Simulation summary

[r2SCAN with HSE06 band edges] tetragonal Ag2MgS4Sn (space group P-42m), Mg antisite on the Ag site, in the growth limit that most favours this defect (remark: further charges may be stable): formation energy with Fermi level in mid gap = 0.27 eV
[r²SCAN] monoclinic CoIrLa8Pd2 (space group P2/m): states at the Fermi level per eV per atom of its element (La 5d) = 0.85, states at the Fermi level per eV per atom of its element (La 4f) = 0.082, states at the Fermi level per eV per atom of its element (Co 3d) = 0.23, states at the Fermi level per eV per atom of its element (Ir 5d) = 0.11, states at the Fermi level per eV per atom of its element (Pd 4d) = 0.095
[HSE] fergusonite lanthanum niobate (space group C2/c), N at the O position, 8f site at (0.24, 0.47, 0.18): transition level above valence band (+3/+2) = 1.12 eV, transition level below conduction band (+3/+2) = 4.25 eV
[r2SCAN+rVV10] C12H12BiCl3N2 (space group P-1): electron density of states mass = 2.3 m_e, effective density of conduction states at 300 K = 8.7e+19 per cm³, distance to the next conduction band = 0.00 eV, hole mass = 5.0 m_e, hole density of states mass = 5.0 m_e, effective density of valence states at 300 K = 2.8e+20 per cm³
[HSE] tetragonal Li2Rb2SSe (space group P4mm): calculated smallest direct gap = 3.745 eV
[r2SCAN+rVV10] tetragonal CaFS2Sn (space group P4/nmm): field gradient Vzz (F) = 1.54 ×10²¹ V/m², field gradient's asymmetry (F) = 0.00
[HSE] monoclinic O6Ti2Zr(010) surface (space group Cm), outermost layer O6Ti2Zr, subsurface O6Ti2Zr, from the bulk band edges: surface electron affinity = 3.1 eV
[r²SCAN] tetragonal Ge6Rh4Y (space group I-42m): resistivity at 300 K = 65 μΩ cm